Computed values

With DFT-r2SCAN, we obtain for BaGa2O4 in P63, #173 a constant-volume heat capacity at 50 K of 33.6 J/(mol K), a constant-volume heat capacity at 100 K of 70.0 J/(mol K), a constant-volume heat capacity at 200 K of 112.7 J/(mol K), a constant-volume heat capacity at 298 K of 136.5 J/(mol K), a constant-volume heat capacity at 600 K of 162.4 J/(mol K) and a constant-volume heat capacity at 1000 K of 170.1 J/(mol K).